Fddd TiGe2(001) on R-3m Bi2Se3(0001); r²SCAN+rVV10 with HSE06 band edges (remark: this method failed a lab check: a barrier's change between two metals on one substrate); ΦBp: 1.24 eV
cubic zirconia(110)/barium magnesium fluoride (010); r²SCAN+rVV10; work of separation: 0.90 J m-2; minimum atom–atom distance between film and substrate: 2.22 Å; interfacial dipole shift: -0.01 eV
ZnMoTeO6 (P21212), Te on Mo's site; r²SCAN+rVV10 with HSE06 band edges; trap level Et − Ev (2+/0): 0.91 eV; trap depth Ec − Et (2+/0): 3.22 eV; trap level Et − Ev (0/2-): 2.65 eV; trap depth Ec − Et (0/2-): 1.48 eV
CaRh₂B₂ (Fddd, no. 70), T = 300 K; r²SCAN; cubic anharmonic force as a percentage of the harmonic force at classical thermal displacements: 15; % of heat-carrying phonon scattering from 4ph processes: 4; coherences' conductivity κC as a percentage of total lattice thermal conductivity: 2
Li₂Cu₂US₄ (C2/m, no. 12); r²SCAN; energy separation to the next valence band of the same spin: 0.38 eV
rubidium chromate (Pnma, no. 62), (001) face, Rb termination above 2 O, from the bulk band edges; HSE; surface electron affinity χ: 1.77 eV
Mg₂HgZnS₄ (I-42m, no. 121); r²SCAN; mean atoms-in-molecules (AIM) charge on Mg: 1.68 e; mean atoms-in-molecules (AIM) charge on Hg: 0.58 e; mean atoms-in-molecules (AIM) charge on Zn: 0.97 e; mean atoms-in-molecules (AIM) charge on S: -1.23 e
Sc₄CoRu₂Sn (R-3m, no. 166); r²SCAN; dNN(Sc–Co): 2.65 Å; dNN(Sc–Ru): 2.73 Å; dNN(Sc–Sn): 2.91 Å
β-Ga₂O₃–β-Al₀.₅In₀.₅GaO₃ heterointerface (substrate: β-Ga₂O₃(010)); a dielectric-dependent hybrid with spin–orbit coupling (remark: this method failed a lab check: barrier for holes); valence-band offset (first layer minus the second layer): -0.241 eV
Sn2TeSe6 (C2/m), sheet, 1 layer; PET-OMat-S+D3(BJ) (machine-learned potential); energy of cleavage: 0.37 J m-2
Ba₂Nb₆O₁₅(TeO₃)₂ (C2/m, no. 12), electrons; HSE06 with spin–orbit coupling; thermopower at 300 K for a doping level of 1e+18 cm⁻³: -608 μV/K; thermopower at 300 K for a doping level of 1e+19 cm⁻³: -412 μV/K; thermopower at 300 K for a doping level of 1e+20 cm⁻³: -240 μV/K; thermopower at 300 K for a doping level of 1e+21 cm⁻³: -99 μV/K
Sr₃Rh₂Bi₄ (C2/m, no. 12); r²SCAN+rVV10; product of resistivity and electron mean free path along the least favourable axis: 109 ×10⁻¹⁶ Ω m²
CuAs₃O₈ (C2/m, no. 12), holes; r²SCAN with spin–orbit coupling (remark: The undoped crystal's own electrons and holes change the coefficient by 10 μV/K or more up to 10²⁰ per cm³ at 300 K, up to 10²¹ at 600 K and up to 10²¹ at 900 K, and the second set's often at heavier doping and lower temperature too. Those values, of which some even have their sign reversed, hang on the gap, and on giving electrons and holes the same relaxation time. r2SCAN usually makes a gap too narrow. HSE06 gives these bands a gap of 0.96 eV; The holes are so heavy that they may hop rather than move in bands, which the calculation assumes); thermopower at 600 K for a doping level of 1e+18 cm⁻³: -131 μV/K; thermopower at 600 K for a doping level of 1e+19 cm⁻³: -130 μV/K; thermopower at 600 K for a doping level of 1e+20 cm⁻³: -107 μV/K; thermopower at 600 K for a doping level of 1e+21 cm⁻³: 130 μV/K
Ca₂MnAl₂Si₃O₁₃ (P2₁/m, no. 11); r²SCAN+U; manganese electric field gradient (Vzz): 7.73 ×10²¹ V/m²; EFG asymmetry parameter η at the Mn site: 0.49; absolute value of eQV_zz/h at the manganese nucleus: 61.6 MHz; highest nuclear quadrupole resonance frequency of manganese: 17.7 MHz
TmSnGe (Cmcm, no. 63); r²SCAN; plasma frequency: 5.53 eV; rms band velocity at the Fermi level: 8.37 ×10⁵ m/s; bulk resistivity × electron mean free path: 14.5 ×10⁻¹⁶ Ω m²; smallest intraband plasma frequency: 3.82 eV; ωp,max: 6.82 eV; ρ0λ along the best axis: 10.1 ×10⁻¹⁶ Ω m²
Ca2CoHfO6 (P21/c); r²SCAN+U; effective hole mass along a direction 3° from the a axis: 5.6 m₀; hole effective mass along [010]: 11 m₀; effective hole mass along a direction tilted 3° from the normal to the a–b plane: 13 m₀
Mg2AgAu3 (P4/mmm); r²SCAN; volume-normalized absorption cross section of a small nanosphere in water (400–700 nm): 15 μm²/μm³; volume-normalized absorption cross section of a small nanosphere in water (700–1350 nm): 1.9 μm²/μm³
Ni6SnAs (P4/mmm); r²SCAN; product of resistivity and electron mean free path along the least favourable axis: 22.8 ×10⁻¹⁶ Ω m²
Li₂Ni₃SbO₈ (R-3, no. 148); r²SCAN+U; formation energy: -1.48 eV per atom
Mn₃O(PO₄)₃ (P2₁/m, no. 11); r²SCAN+U; mean atoms-in-molecules (AIM) charge on Mn: 2.04 e; mean atoms-in-molecules (AIM) charge on P: 3.89 e; mean atoms-in-molecules (AIM) charge on O: -1.37 e
ZrVO4 (P2/c), neutral O vacancy (3-fold site), 24-atom cell; PBE0; computed ε(lowest unoccupied) − ε(highest occupied): 2.886 eV; net μ_spin per cell: 6 μB; maximum atom-resolved spin moment: 1.615 μB
CaPd₅ (P6/mmm, no. 191); r²SCAN; reflectance at 450 nm: 57 %; reflectance at 550 nm: 63 %; reflectance at 633 nm: 66 %; reflectance at 650 nm: 67 %
InSbSe (Pm, no. 6), arsenic atom occupying a selenium lattice site (As_Se), 1a site (0.6, 0, 0.86), most favorable growth conditions for the defect; r²SCAN+rVV10 with HSE06 band edges; energy of formation for net charge 0 with the electron chemical potential at the VBM: 1.06 eV; energy of formation for net charge -1 with the electron chemical potential at the VBM: 1.18 eV
a-Ta₀.₉Sm₀.₁O₂.₄ on a gallium nitride substrate; dielectric-dependent PBE0 (remark: a learned potential made the glass; 4f levels left out); computed forbidden gap width of the dielectric: 5.672 eV
BaGeN (C2/m, no. 12); r²SCAN; product of resistivity and electron mean free path along the least favourable axis: 385 ×10⁻¹⁶ Ω m²
MgHgSi₂As₃P (P1, no. 1); PET-OMAD-S+D3(BJ) (machine-learned potential); formation energy: -0.14 eV per atom
TbSF (P4/nmm, no. 129), sulfur vacancy defect (Vac_S); r²SCAN with HSE06 band edges (remark: further charges may be stable); number of unpaired electrons (q = +2): 0.00; number of unpaired electrons (q = +1): 1
Sc2(SeO3)2(SeO4) (P21/c), at 300 K; r²SCAN; upper cut-off frequency enclosing 50% of the integrated spectral thermal conductivity κ(ω) for 100 nm grains: 52 cm⁻¹; upper cut-off frequency enclosing 90% of the integrated spectral thermal conductivity κ(ω) for 100 nm grains: 671 cm⁻¹
Pu₂HCl₃ (C2/m, no. 12); r²SCAN; Pu-projected spin moment magnitude from a calculation with spin-orbit coupling: 4.69 μB; total spin magnetization with SOC: 11.71 μB per formula unit
Na₂Tl₃InBr₆ (C2/m, no. 12); r²SCAN+rVV10; formation energy: -1.16 eV per atom
MnPd3Cu (C2/c); r²SCAN; mean atoms-in-molecules (AIM) charge on Mn: 0.94 e; mean atoms-in-molecules (AIM) charge on Pd: -0.37 e; mean atoms-in-molecules (AIM) charge on Cu: 0.16 e
La₂Sc₃In₄ (P2₁/c, no. 14); r²SCAN; C46: -9.3 GPa